DFT results

Formula, Symmetry, Method, Result
InSbTe₂, "C2/m, #12", HSE06, volume of the conventional unit cell 257.3 Å³; number of atoms in the cell 8
SrSc₂ZrO₆, "P3̄m1, #164", vdW-DF-cx, unit cell volume (10 atoms) 136.1 Å³